Calculated properties

gallium indium phosphide GaIn₂P₃ (P3m1, No. 156) by LDA => unit cell volume (6 atoms) 137.8 Å³, volume per atom 22.97 Å³